Simulation summary

Li$_4$Au$_2$PbSn (No. 160) by revPBE → unit-cell volume (hexagonal axes) 449.9 Å³, number of atoms in the cell 24
CdZn$_4$SeTe$_4$ (No. 44) by r²SCANh → unit-cell volume 569.9 Å³, number of formula units Z 2
Hf$_4$Mn$_2$FeCo$_5$ (No. 12) by PBEsol → unit-cell volume (Z = 2) 318.4 Å³, volume per atom 13.26 Å³
Al$_6$P$_2$AsSb$_3$ (No. 156) by r²SCAN+D3(BJ) → unit-cell volume 298.1 Å³, number of formula units Z 1
CuCo$_6$Ni$_5$ (No. 156) by PBE → unit-cell volume (12 atoms) 131.5 Å³, volume per atom 10.96 Å³
BaPbTi2O6 (I4mm) by r2SCAN → unit-cell volume 260.6 Å³, number of atoms in the cell 20, volume per atom 13.03 Å³
TiMoNi2Zn2 (P-3m1) by r2SCAN → unit-cell volume (Z = 1) 77.62 Å³
ZrTiSb (I4/mmm) by r2SCAN → unit-cell volume (12 atoms) 248.0 Å³, volume per atom 20.67 Å³
MnGaGe (No. 129) by r2SCAN → unit-cell volume 97.08 Å³, number of atoms in the cell 6
LiLaPbP$_2$ (No. 47) by PET-OMat-S (machine-learned potential) → unit-cell volume 111.2 Å³, number of formula units Z 1, volume per atom 22.25 Å³
W$_2$Ni$_{21}$B$_6$ (No. 225) by r2SCAN → unit-cell volume 1121 Å³, number of atoms in the cell 116
Ca$_6$ZrSe$_8$ (No. 225) by r²SCAN+rVV10 → unit-cell volume 1610 Å³, number of formula units Z 4